First-principles data

DFT-r2SCAN predicts that monoclinic C<sub>4</sub>Nb<sub>3</sub>Ta<sub>2</sub> (C2/m) has a mean Bader charge (Ta) of 1.38 e, a mean Bader charge (Nb) of 1.64 e and a mean Bader charge (C) of -1.92 e.
DFT-r2SCAN gives tetragonal Co<sub>4</sub>Ga<sub>5</sub>Mg (P4/mmm) a mean Bader charge (Mg) of 1.52 e, a mean Bader charge (Co) of -0.32 e and a mean Bader charge (Ga) of -0.05 e.
r2SCAN+rVV10 predicts that rhombohedral F<sub>3</sub>O<sub>3</sub>Te<sub>2</sub> (R-3) has a mean Bader charge (Te) of 2.84 e, a mean Bader charge (O) of -1.18 e and a mean Bader charge (F) of -0.71 e.
DFT-r2SCAN gives Y2MgZn4Al3 (P-4m2) a mean Bader charge (Y) of 1.62 e, a mean Bader charge (Mg) of 1.49 e, a mean Bader charge (Zn) of -1.59 e and a mean Bader charge (Al) of 0.55 e.
DFT-r2SCAN gives orthorhombic AlCo<sub>2</sub>Dy<sub>6</sub> (Immm) a mean Bader charge (Dy) of 0.93 e, a mean Bader charge (Co) of -1.82 e and a mean Bader charge (Al) of -1.91 e.
r2SCAN+rVV10 predicts that rhombohedral La<sub>2</sub>PSe (R-3m) has a mean Bader charge (La) of 1.64 e, a mean Bader charge (P) of -1.85 e and a mean Bader charge (Se) of -1.42 e.
DFT-r2SCAN predicts that rhombohedral Co<sub>6</sub>Fe (R-3) has a mean Bader charge (Fe) of 0.20 e and a mean Bader charge (Co) of -0.03 e.
r2SCAN+rVV10 gives tetragonal AgSe<sub>5</sub>Sn<sub>4</sub> (I4/m) a mean Bader charge (Ag) of 0.39 e, a mean Bader charge (Sn) of 0.96 e and a mean Bader charge (Se) of -0.85 e.
DFT-r2SCAN predicts that orthorhombic CuHfKS<sub>3</sub> (Cmcm) has a mean Bader charge (K) of 0.84 e, a mean Bader charge (Cu) of 0.44 e, a mean Bader charge (Hf) of 2.23 e and a mean Bader charge (S) of -1.17 e.
DFT-r2SCAN gives tetragonal BaMgRh (P4/nmm) a mean Bader charge (Ba) of 0.99 e, a mean Bader charge (Mg) of 1.45 e and a mean Bader charge (Rh) of -2.44 e.
r2SCAN+rVV10 gives rhombohedral Mo<sub>2</sub>Se<sub>2</sub>TaTe<sub>4</sub> (R3m) a mean Bader charge (Ta) of 1.65 e, a mean Bader charge (Mo) of 0.67 e, a mean Bader charge (Te) of -0.32 e and a mean Bader charge (Se) of -0.86 e.
DFT-r2SCAN predicts that monoclinic CuLuO<sub>8</sub>W<sub>2</sub> (P2/c) has a mean Bader charge (Lu) of 2.30 e, a mean Bader charge (Cu) of 0.96 e, a mean Bader charge (W) of 3.05 e and a mean Bader charge (O) of -1.17 e.
DFT-r2SCAN predicts that orthorhombic La<sub>3</sub>O<sub>6</sub>Tl (Cmc2<sub>1</sub>) has a mean Bader charge (Tl) of 1.38 e, a mean Bader charge (La) of 2.14 e and a mean Bader charge (O) of -1.30 e.
DFT-r2SCAN predicts that Ti4AlSi7 (I-4m2) has a mean Bader charge (Ti) of 1.23 e, a mean Bader charge (Al) of 1.28 e and a mean Bader charge (Si) of -0.88 e.
r2SCAN+rVV10 predicts that monoclinic HfK<sub>2</sub>S<sub>6</sub>U<sub>2</sub> (C2/m) has a mean Bader charge (K) of 0.82 e, a mean Bader charge (U) of 1.94 e, a mean Bader charge (Hf) of 2.19 e and a mean Bader charge (S) of -1.28 e.
r2SCAN+rVV10 gives triclinic C<sub>20</sub>H<sub>24</sub>F<sub>6</sub>N<sub>6</sub>O<sub>2</sub>Si (P-1) a mean Bader charge (N) of -1.35 e, a mean Bader charge (H) of 0.27 e, a mean Bader charge (Si) of 3.41 e, a mean Bader charge (C) of 0.30 e, a mean Bader charge (O) of -1.22 e and a mean Bader charge (F) of -0.87 e.
r2SCAN+rVV10 gives monoclinic AgSe<sub>3</sub>SrY (C2/m) a mean Bader charge (Ag) of 0.26 e, a mean Bader charge (Sr) of 1.52 e, a mean Bader charge (Y) of 1.97 e and a mean Bader charge (Se) of -1.25 e.
DFT-r2SCAN gives tetragonal ordered EuCd<sub>0.5</sub>Zn<sub>0.5</sub> (P4/mmm) a mean Bader charge (Eu) of 1.10 e, a mean Bader charge (Cd) of -1.05 e and a mean Bader charge (Zn) of -1.15 e.
r2SCAN+U gives monoclinic Cs<sub>2</sub>O<sub>6</sub>Pu<sub>3</sub> (C2/m) a mean Bader charge (Cs) of 0.82 e, a mean Bader charge (Pu) of 2.14 e and a mean Bader charge (O) of -1.34 e.
r2SCAN+U+rVV10 gives monoclinic I<sub>4</sub>MnPb (C2/m) a mean Bader charge (Pb) of 0.98 e, a mean Bader charge (Mn) of 1.22 e and a mean Bader charge (I) of -0.55 e.
DFT-r2SCAN gives RbNbNiS3 (P21/m) a mean Bader charge (Rb) of 0.82 e, a mean Bader charge (Ni) of 0.33 e, a mean Bader charge (Nb) of 1.86 e and a mean Bader charge (S) of -1.01 e.
DFT-r2SCAN gives cubic InO<sub>6</sub>Sr<sub>2</sub>V (Fm-3m) a mean Bader charge (Sr) of 1.65 e, a mean Bader charge (In) of 1.99 e, a mean Bader charge (V) of 2.41 e and a mean Bader charge (O) of -1.28 e.
DFT-r2SCAN gives hexagonal Al<sub>9</sub>BaPd<sub>2</sub> (P6/mmm) a mean Bader charge (Ba) of 1.16 e, a mean Bader charge (Pd) of -4.45 e and a mean Bader charge (Al) of 0.86 e.
DFT-r2SCAN gives cubic CuO<sub>12</sub>Sr<sub>4</sub>Ti<sub>3</sub> (Im-3m) a mean Bader charge (Sr) of 1.63 e, a mean Bader charge (Cu) of 1.52 e, a mean Bader charge (Ti) of 2.32 e and a mean Bader charge (O) of -1.25 e.
r2SCAN+U+rVV10 predicts that triclinic F<sub>12</sub>MnSb<sub>2</sub> (P-1) has a mean Bader charge (Mn) of 1.71 e, a mean Bader charge (Sb) of 3.39 e and a mean Bader charge (F) of -0.71 e.
DFT-r2SCAN gives orthorhombic Ag<sub>2</sub>In<sub>4</sub>Sr (Pnma) a mean Bader charge (Sr) of 1.35 e, a mean Bader charge (Ag) of -0.64 e and a mean Bader charge (In) of -0.02 e.
DFT-r2SCAN gives Pd5AuSn4 (Immm) a mean Bader charge (Pd) of -0.46 e, a mean Bader charge (Au) of -0.57 e and a mean Bader charge (Sn) of 0.71 e.
DFT-r2SCAN gives orthorhombic AgBaCa<sub>2</sub> (Cmcm) a mean Bader charge (Ba) of 0.84 e, a mean Bader charge (Ca) of 0.76 e and a mean Bader charge (Ag) of -2.36 e.
DFT-r2SCAN predicts that monoclinic Br<sub>2</sub>HgO<sub>2</sub>Sr<sub>2</sub> (C2/m) has a mean Bader charge (Sr) of 1.61 e, a mean Bader charge (Hg) of 0.84 e, a mean Bader charge (O) of -1.24 e and a mean Bader charge (Br) of -0.79 e.
DFT-r2SCAN predicts that orthorhombic AlAu<sub>3</sub>Mg (Pmmm) has a mean Bader charge (Mg) of 1.62 e, a mean Bader charge (Au) of -1.23 e and a mean Bader charge (Al) of 2.06 e.
r2SCAN+rVV10 gives triclinic C<sub>15</sub>H<sub>7</sub>NO<sub>3</sub>S (P-1) a mean Bader charge (C) of 0.04 e, a mean Bader charge (O) of -0.73 e, a mean Bader charge (N) of 0.34 e and a mean Bader charge (S) of 0.32 e.
r2SCAN+rVV10 predicts that C16H20CuN4O6 (P-1) has a mean Bader charge (N) of -1.33 e, a mean Bader charge (H) of 0.20 e, a mean Bader charge (Cu) of 1.17 e, a mean Bader charge (C) of 0.48 e and a mean Bader charge (O) of -1.25 e.